Calculated properties

| Formula | Space group | Method | Result |
|---|---|---|---|
| KTiSe₂ | R3̄m | r²SCAN | conventional cell volume (hexagonal axes, 12 atoms) 289.2 Å³ |
| NaMg4GaP4 | C2/m | LAK | conventional cell volume (Z = 4) 795.6 Å³; volume per atom 19.89 Å³ |
| ordered Hg₀.₄Cd₀.₆S₀.₄Te₀.₆ | Imm2 | r²SCAN | conventional cell volume (20 atoms) 623.4 Å³; volume per atom 31.17 Å³ |
| Na₂LiAgBe₄Sb₄ | C2/m | PBEsol | conventional cell volume (Z = 2) 478.0 Å³; volume per atom 19.92 Å³ |
| Cd₂ZnSeTe₂ | I4̄m2 | HSE06 | conventional cell volume 372.4 Å³; number of formula units Z 2; volume per atom 31.04 Å³ |
| osmium tetraphosphide (OsP₄) | C222₁ | r²SCAN | conventional cell volume (Z = 4) 312.7 Å³ |
| ordered Na₀.₅Li₀.₅Ta₀.₅Nb₀.₅O₃ | C2 | MACE-MPA-0+D3(BJ) (machine-learned potential) | conventional cell volume (20 atoms) 260.8 Å³ |
| Ba₂Cu₃AgO₄ | C2/m | r2SCAN+rVV10 | conventional cell volume 333.7 Å³; number of formula units Z 2 |
| Th4CuAl7 | Fmm2 | r²SCAN | conventional cell volume (Z = 4) 1111 Å³ |
| ordered HfNiGe₀.₅Si₀.₅ | Pmn2₁ | MACE-MPA-0 (machine-learned potential) | conventional cell volume (12 atoms) 181.8 Å³ |
| Fr₂AgInF₆ | Fm3̄m | r²SCAN | conventional cell volume (Z = 4) 763.6 Å³ |
| In₉AlGa₂N₁₂ | P31m | LDA | conventional cell volume 339.8 Å³; number of formula units Z 1 |
| NaPdO(AsO4) | C2/c | r²SCAN | conventional cell volume (Z = 4) 377.6 Å³; volume per atom 11.80 Å³ |
| Sr3La2Sn3 | Cmcm | r²SCAN | conventional cell volume (32 atoms) 1186 Å³; volume per atom 37.07 Å³ |
| CSi₃ | R3m | PBE | conventional cell volume (hexagonal axes) 177.8 Å³; number of formula units Z 3 |
| KYS₂ | R3̄m | PBE | conventional cell volume (hexagonal axes) 313.0 Å³; number of formula units Z 3 |
| CsV₃O₆(SeO₃)(TeO₃) | P6₃ | r²SCAN | conventional cell volume 514.4 Å³; number of atoms in the cell 36; volume per atom 14.29 Å³ |
| Ag₄NiTe₄ | P1̄ | r2SCAN+rVV10 | conventional cell volume (Z = 8) 1626 Å³ |
| BaCaAu2 | Fm-3m | r²SCAN | conventional cell volume 448.7 Å³; number of atoms in the cell 16; volume per atom 28.04 Å³ |
| NbMo₃S₈ | P6̄m2 | LDA | conventional cell volume 205.1 Å³; number of atoms in the cell 12 |
| AgCuHgGeS4 | I-4 | PET-MAD-S 1.6 (machine-learned potential) | conventional cell volume 343.3 Å³; number of formula units Z 2 |
| Sc₄Si₃GeO₁₄ | P1 | r²SCAN | conventional cell volume 257.1 Å³; number of formula units Z 1; volume per atom 11.69 Å³ |
| indium phosphide (InP) | - | PET-MAD-S 1.6+D3(BJ) (machine-learned potential) | conventional cell volume (8 atoms) 202.8 Å³ |
| TaNbC₂ | C2/m | LDA | conventional cell volume 259.9 Å³; number of formula units Z 6; volume per atom 10.83 Å³ |